compound  space group  system  functional  remark  result
diamond-cubic C  -  Si–vacancy pair moving on the C sublattice, q=-2  HSE06  -  migration barrier (in all three dimensions) 8.03 eV
GaSb  -  Na migration by the interstitial mechanism, zinc-blende, charge +1  HSE06  -  migration barrier (in all three dimensions) 0.93 eV
LiTaO3  R3c  V migration by the interstitial mechanism, rhombohedral, charge +5  HSE06  The lowest form's or the saddle's largest moves, in the smaller cell and then in HSE06, add up to over 0.8 Å, so HSE06's value is less sure  migration barrier (in all three dimensions) 3.15 eV
tetragonal SrTiO₃  -  interstitial N diffusion, q=+3  RPA+ on HSE06's orbitals  this method missed its lab check  migration barrier (within the (0 0 1) plane) 0.40 eV